* tetragonal Sc2K2Sb2O [I4/mmm]: r2SCAN+rVV10 sunlight absorbed by an opaque piece 70 %, daylight through a 10 nm film 55 %, width of hyperbolic range 0.00 eV, mean interband ε2 from 800 to 2500 nm 4.1
* monoclinic La6SbAs2P3 [C2/m]: r2SCAN+rVV10 sunlight absorbed by an opaque piece 65 %, daylight through a 10 nm film 48 %, width of hyperbolic range 0.00 eV, mean interband ε2 from 800 to 2500 nm 9.8
* trigonal CdMgEuAs2 [P3m1]: r2SCAN sunlight absorbed by an opaque piece 68 %, daylight through a 10 nm film 55 %, width of hyperbolic range 0.00 eV, mean interband ε2 from 800 to 2500 nm 4.5
* orthorhombic ordered Hg0.25Cd0.75O [Pmn2_1]: r2SCAN sunlight absorbed by an opaque piece 83 %, daylight through a 10 nm film 77 %, width of hyperbolic range 0.00 eV, mean interband ε2 from 800 to 2500 nm 3.5
* rhombohedral GaGeSb [R-3m]: r2SCAN+rVV10 sunlight absorbed by an opaque piece 58 %, daylight through a 10 nm film 25 %, width of hyperbolic range 0.00 eV, mean interband ε2 from 800 to 2500 nm 2.6
* rhombohedral Bi10Te3 [R-3m]: r2SCAN+rVV10 sunlight absorbed by an opaque piece 33 %, daylight through a 10 nm film 7 %, width of hyperbolic range 0.00 eV, mean interband ε2 from 800 to 2500 nm 42
* BaSr2GeO [P4/mmm]: r2SCAN+rVV10 sunlight absorbed by an opaque piece 63 %, daylight through a 10 nm film 39 %, width of hyperbolic range 0.00 eV, mean interband ε2 from 800 to 2500 nm 9.2
* rhombohedral GaMnCrC [R3m]: r2SCAN sunlight absorbed by an opaque piece 46 %, daylight through a 10 nm film 18 %, width of hyperbolic range 0.00 eV, mean interband ε2 from 800 to 2500 nm 32
* Ba2NpRuO6 [Fm-3m]: r2SCAN+U sunlight absorbed by an opaque piece 78 %, daylight through a 10 nm film 92 %, mean interband ε2 from 800 to 2500 nm 6.3